Sr₃Sb–SiO₂ interface by r2SCAN with HSE06 band edges (remark: a learned potential made the glass; doubtful) => hole Schottky barrier 6.45 eV
P-31m Ta2N(10-10) on Pbcn BiVO4(010) by r2SCAN+rVV10 with HSE06 band edges (remark: this method failed a lab check: a barrier's change between two metals on one substrate) => hole Schottky barrier 3.15 eV
AuCo–SiO₂ interface by r2SCAN with HSE06 band edges (remark: a learned potential made the glass; doubtful) => hole Schottky barrier 4.432 eV
largely disordered Al–ZrO₂ interface, with 4.5 O/nm² at the interface by r2SCAN with HSE06 band edges (remark: a learned potential made the glass; doubtful) => hole Schottky barrier 4.266 eV
CoTc–HfO₂ interface by r2SCAN with HSE06 band edges (remark: a learned potential made the glass; doubtful) => hole Schottky barrier 3.66 eV
crystalline Ta3Re on amorphous Al2O3 by r2SCAN with HSE06 band edges (remark: a learned potential made the glass; doubtful) => hole Schottky barrier 4.613 eV
crystalline ZrAlN₂–ZrO₂ interface, with 7 O/nm² at the interface by r2SCAN with HSE06 band edges (remark: a learned potential made the glass; doubtful) => hole Schottky barrier 2.543 eV
GaN/Ca₀.₇Y₀.₃O₀.₈₄N₀.₂₁ interface by r2SCAN with hybrid band edges (remark: a learned potential made the glass) => valence band offset (hole barrier) -0.627 eV
InTa–Al₂O₃ interface by r2SCAN with HSE06 band edges (remark: a learned potential made the glass; doubtful) => hole Schottky barrier 4.20 eV
4H-SiC/ScTaO₄ interface by r2SCAN with hybrid band edges (remark: a learned potential made the glass) => valence band offset (hole barrier) 2.164 eV
crystalline Ru3Al on amorphous ZrO2 with 4.5 O/nm² between them by r2SCAN with HSE06 band edges (remark: a learned potential made the glass; doubtful) => hole Schottky barrier 3.433 eV
GaN/Ti₀.₆Be₀.₄O₁.₆ interface by r2SCAN with hybrid band edges (remark: a learned potential made the glass) => valence band offset (hole barrier) 1.095 eV
crystalline OsZn–HfSiO₄ interface by r2SCAN with HSE06 band edges (remark: a learned potential made the glass; doubtful) => hole Schottky barrier 3.94 eV
largely disordered AlLu on amorphous ZrO2 with 4.5 O/nm² between them by r2SCAN with HSE06 band edges (remark: a learned potential made the glass; doubtful) => hole Schottky barrier 4.441 eV
Ta3Pb on amorphous SiO2 by r2SCAN with HSE06 band edges (remark: a learned potential made the glass; doubtful) => hole Schottky barrier 4.876 eV
4H-SiC/Mg₂Sc₂O₅ interface by r2SCAN with hybrid band edges (remark: a learned potential made the glass) => valence band offset (hole barrier) 2.167 eV
4H-SiC/Ge₀.₈Al₀.₂O₁.₉ interface by r2SCAN with hybrid band edges (remark: a learned potential made the glass) => valence band offset (hole barrier) 3.31 eV